DFT results

Pt4Cu (Fmmm)
functional: r2SCAN
unit cell volume: 291.1 Å³
number of atoms in the cell: 20
volume per atom: 14.56 Å³

anti-CdI2-type Ti2O (P-3m1)
functional: GFN1-xTB (tight binding)
conventional cell volume (Z = 1): 37.62 Å³

B1 LiBr
functional: PBE
unit cell volume (Z = 4): 167.4 Å³

ZrHfB2 (Amm2)
functional: MACE-MPA-0 (machine-learned potential)
unit cell volume (8 atoms): 104.6 Å³

SrLi2PH (Cmcm)
functional: WC
volume of the conventional unit cell (Z = 4): 319.6 Å³

Ga4P2AsSb (P-42m)
functional: AM05
conventional cell volume: 182.6 Å³
number of atoms in the cell: 8

Fe3CrO6 (R3)
functional: CHGNet 0.3.0 (machine-learned potential)
cell volume (hexagonal axes): 315.9 Å³
number of formula units Z: 3

K4ZnAs2 (R-3m)
functional: PET-OMAD-S (machine-learned potential)
volume of the conventional unit cell (hexagonal axes, 21 atoms): 745.6 Å³

TaTiCN (Cm)
functional: PET-MAD-S 1.6 (machine-learned potential)
unit cell volume: 250.3 Å³
number of atoms in the cell: 24

In4Au (Ccce)
functional: r2SCAN
volume of the unit cell: 498.5 Å³
number of formula units Z: 4
volume per atom: 24.93 Å³

Ti2Fe2O7 (Cc)
functional: r2SCAN+U
unit cell volume (44 atoms): 453.2 Å³

PtRhSr6 (P-31c)
functional: r2SCAN
volume of the conventional unit cell: 666.7 Å³
number of formula units Z: 2

IrYLa (C2/m)
functional: r2SCAN
unit-cell volume: 322.4 Å³
number of atoms in the cell: 12

Al3B2P5 (R3m)
functional: PBEsol
unit cell volume (hexagonal axes, 30 atoms): 503.9 Å³

LiAlSi2O6 (C222)
functional: r2SCAN+rVV10
unit cell volume: 259.0 Å³
number of formula units Z: 2
volume per atom: 12.95 Å³

GaHgTeSeI (Cm)
functional: r2SCAN+rVV10
unit cell volume (10 atoms): 318.9 Å³

Zn4SSeTe2 (P-4m2)
functional: SevenNet-l3i5 (machine-learned potential)
cell volume V: 205.1 Å³
number of formula units Z: 1

h-BN (P63/mmc)
functional: LDA
unit cell volume (Z = 2): 34.99 Å³

MnS (I-4m2)
functional: SCAN+rVV10
unit-cell volume: 83.81 Å³
number of atoms in the cell: 4

sulvanite-type TaCu3Se4
functional: r2SCAN
conventional cell volume: 182.1 Å³
number of atoms in the cell: 8

TiSr2SiO6 (Fm-3m)
functional: r2SCAN+rVV10
cell volume V: 427.6 Å³
number of atoms in the cell: 40

Al2MgTe4 (I-42m)
functional: r2SCAN+rVV10
volume of the conventional unit cell (Z = 2): 447.2 Å³

AlInSc2N4 (C2/m)
functional: PBE
cell volume V: 177.8 Å³
number of atoms in the cell: 16

WMo15 (Pm-3m)
functional: r2SCAN+SOC
volume of the unit cell (16 atoms): 250.4 Å³